Calculated properties

formula; symmetry; functional; remark; Pugh's ductility index (B/G); P-wave velocity VP [km s⁻¹]; shear-wave speed cs [km s⁻¹]; average sound speed v_avg [km s⁻¹]; Debye temperature θD [K]; κ_min [W/(m K)]
Nb6VAu; Cmmm; r²SCAN; metallic, and in good metals electrons carry most of the heat; 3.68; 4.99; 2.23; 2.51; 289; 0.79
RhTeCl; C2/m; r2SCAN+rVV10; -; 1.87; 3.11; 1.74; 1.93; 202; 0.45